DFT results

With r²SCAN with HSE06 band edges, we obtain for a Ta self-interstitial (Ta_i) in corundum-type Mg4O9Ta2 (remark: further charges may be stable) a N_unpaired (q = +5) of 0.00, a N_unpaired (q = +4) of 1, a N_unpaired (q = +3) of 0.00, a N_unpaired (q = +2) of 1, a N_unpaired (q = +1) of 0.00 and a N_unpaired (q = -1) of 0.00. Calculations on orthorhombic Al2Ca3Cu9 (Immm) with DFT (r2SCAN) yield a Cu–Cu nearest-neighbor distance of 2.43 Å, a shortest Cu–Al distance of 2.46 Å and a shortest Ca–Cu distance of 2.82 Å. Calculations on monoclinic Se4TaTi (C2/m) with PBEsol+DMFT yield a largest long-lived d-shell local moment in the paramagnetic state of 0.157 Bohr magnetons, a largest unscreened (instantaneous) d-shell local moment of 1.512 Bohr magnetons and a quasiparticle mass enhancement of 1.091. Calculations on a calcium telluride (100) (Fm-3m)/magnesium carbonate (10-14) (R-3c) stack with r²SCAN+rVV10 with HSE06 band edges yield a ΔEv (CaTe relative to MgCO3) of 4.05 eV and a ΔEc (CaTe relative to MgCO3) of -1.07 eV. With r²SCAN+rVV10, we obtain for the arsenic–indium anti-site defect pair in tetragonal AsIn2P (P-4m2) (charge: 0) an energy required to interchange two atoms on nearby lattice sites of 3.22 eV. Calculations on monoclinic LiO8Ta3 (C2/c) with DFT (r2SCAN) yield a total (electronic + ionic) dielectric constant of 26.6. With LAK, we obtain for SbAlO2S (P4mm) a hole effective mass (harmonic mean over directions) of 0.552 m_0. Calculations on post-perovskite magnesium metasilicate with SevenNet-0 (machine-learned potential) yield a bulk modulus of 121 GPa. Experiment gives MgSiO3 (Cmcm) a bulk modulus of 205.4 GPa (post-perovskite, zero-pressure value from equation-of-state fit to high-pressure data, laser-heated diamond anvil cell).